compound; space group; system; method; remark; result; measured
BaIn2; Imma; -; r²SCAN + SOC; The undoped crystal's own electrons and holes change the coefficient by 10 μV/K or more up to 10²¹ per cm³ at 300 K, up to 10²¹ at 600 K and up to 10²¹ at 900 K, and the second set's often at heavier doping and lower temperature too. Those values hang on the overlap, and on giving electrons and holes the same relaxation time. r2SCAN can close a real gap. HSE06 gives these bands no gap; "conductivity-to-relaxation-time ratio (undoped, a direction, 300 K) 140 ×10¹⁸ per Ω m s; conductivity-to-relaxation-time ratio (undoped, a direction, 600 K) 140 ×10¹⁸ per Ω m s; conductivity-to-relaxation-time ratio (undoped, a direction, 900 K) 140 ×10¹⁸ per Ω m s; conductivity-to-relaxation-time ratio (undoped, b direction, 300 K) 59 ×10¹⁸ per Ω m s; conductivity-to-relaxation-time ratio (undoped, b direction, 600 K) 61 ×10¹⁸ per Ω m s; conductivity-to-relaxation-time ratio (undoped, b direction, 900 K) 65 ×10¹⁸ per Ω m s"; -
CsNb16V9Cr12Si6Bi2; P-6m2; -; r²SCAN; -; ΔHf -0.19 eV/atom; -
Mg3InN3; R3m; -; AFQMC on cohesion (with the RPA's size correction); -; "cohesive energy from auxiliary-field quantum Monte Carlo 3.77 eV/atom; fraction of the cohesive energy due to electron correlation 48 %"; -
RbKTl2I4; P2/m; -; r²SCAN+rVV10; -; "density of states effective mass for electrons 0.49 mₑ; effective density of states at the conduction band edge at 300 K 8.7e+18 cm^-3; E_CB2 − E_CB1 0.54 eV; effective mass of a hole (m*h) 2.2 mₑ; valence-band density-of-states effective mass 2.4 mₑ; effective density of states in the valence band at 300 K 9.2e+19 cm^-3"; -
HgBeTe2; I-42d; mercury interstitial (Hg(i)), in the growth limit that most favours this defect; r²SCAN+rVV10 with HSE06 band edges; further charges may be stable; "formation energy (charge +2, Fermi level at VBM) 0.81 eV; formation energy (charge +1, Fermi level at VBM) 1.84 eV; formation energy (charge 0, Fermi level at VBM) 2.80 eV"; -
ordered Ta0.5Nb0.5Mo7; Cmmm; -; r²SCAN; -; "ωp 7.53 eV; Fermi velocity vF (rms) 8.30 ×10⁵ m/s; ρ0λ product 7.59 ×10⁻¹⁶ Ω m²; lowest free-carrier plasma energy 7.24 eV; ωp,max 7.73 eV; ρλ product along the best axis 7.21 ×10⁻¹⁶ Ω m²"; -
Tl3Ce3HfS8; R-3m; -; r²SCAN+rVV10; -; unsigned on-site spin magnetic moment (Ce, w/ SOC) 0.97 Bohr magnetons; -
Sc4RuRhPb2; P4/mmm; -; r²SCAN; -; "shear modulus 29 GPa; modulus of elasticity 79 GPa"; -
Lu5Tc2O12; C2/m; -; HSE; -; theoretical smallest valence-to-conduction band separation at the same k-point 1.55 eV; -
Sn0.238Ge0.762O2; P42/mnm; chemically disordered alloy; HSE; -; "theoretical energy gap including spin-orbit interaction 3.32 eV; theoretical band gap bowing parameter 1.15 eV"; -
Y2MnRh4B4; Fmmm; double counting: fixed, bands: r2scan, kelvin: 600; r²SCAN+DMFT at 600 K with a fixed double counting, paramagnetic; -; "paramagnetic DMFT band gap 0.0 eV; DMFT long-time local moment along one axis in the paramagnetic state, maximum over sites 1.13 Bohr magnetons; largest DMFT instantaneous local moment m_inst along the spin quantisation axis 2.14 Bohr magnetons"; -
NiGaAlO4; Imma; at 600 K; r²SCAN+U; -; "a-axis κph within one 100 nm crystallite 8.8 W/mK; b-axis lattice thermal conductivity of a single 100 nm grain 11 W/mK; lattice thermal conductivity along the c axis within a single 100 nm grain 9.3 W/mK"; -
KMgBO3; P213; -; r²SCAN; -; "high-frequency dielectric constant 2.37; ε_ion 3.50; optical refractive index 1.54; birefringence magnitude 0.000; below-gap reflectance 0.045; electronic contribution to the polarizability 5.93 Å³ per formula unit"; -
Na3CuFe2O6; C2/m; -; r²SCAN+U; -; E_hull (compound itself excluded from the hull) 19 meV per atom; -
CaCu5-type ThNi5; -; (20-21) surface; r²SCAN; -; surface energy per unit area 2.12 J/m^2; -
Zr6PtGa; Pm-3; -; r²SCAN; -; inverse volume compressibility 117 GPa; -
Sc2MgZrN; P4/mmm; -; r²SCAN; -; theoretical bandgap 0.00 eV; -
CaY2Mg6; P6/mmm; -; r²SCAN; -; ΔHf -0.06 eV/atom; -
Mg2In; P-62m; (0001) surface, top layer Mg3In2, then Mg3In; r²SCAN; -; workfunction 3.57 eV; -
β-Ga2O3; -; calcium–vacancy complex (Ca(Ga)–Vac(Ga)); r²SCAN; "Ca_Ga–v_Ga(-3) may not be converged; Ca_Ga–v_Ga can rearrange into a lower defect; the host may rearrange around v_Ga(-2); v_Ga can rearrange into a lower defect"; binding energy of the complex (positive = bound) for Ca(Ga)^{-1} + Vac(Ga)^{-2} → (Ca(Ga)–Vac(Ga))^{-3} -0.13 eV; -
CaZn5; P6/mmm; -; r²SCAN; -; ΔHf -0.27 eV/atom; formation enthalpy = -33 kcal/mol, or -0.239 eV/atom (hexagonal, 298 K)
C8H10S4; P21; -; HSE06+D3; -; "mass density 1.518 g cm⁻³; average nearest-neighbor distance 1.226 Å; lattice parameter a 6.198 Å; cell parameter along the b axis 14.24 Å; c-axis lattice parameter 6.244 Å; conventional unit cell angle β 111.4 deg"; -
K2UO2I4; C2/m; -; r²SCAN shifted to the HSE06 gap + SOC; -; "static refractive index n(0) 1.93; high-frequency dielectric constant 3.72; index of refraction at 589 nm 2.08; long-wavelength refractive-index anisotropy 0.198; optical birefringence at 589 nm 0.374; threshold energy for direct absorption of 1 per micrometer 2.32 eV"; -
V2Ni9Ge; P4/mmm; -; r²SCAN; -; cell volume per atom 11.0 Å³ per atom; -